First-principles data

PET-OMAD-S (machine-learned potential) run on AgCuHgHfS4 in I-4 finished: unit-cell volume (16 atoms) = 351.2 Å³, volume per atom = 21.95 Å³